DFT results

Compound	Space group	Method	Formation energy [eV per atom]
As2 Ge1 Sb2 Si1 Zn2	#5	LDA	0.0
B2CSe	I-42d	RPA@r²SCAN	0.0
B2 O1 Sc2	#38	r²SCAN	-1.6
Ce1 V2	#191	r²SCAN	0.6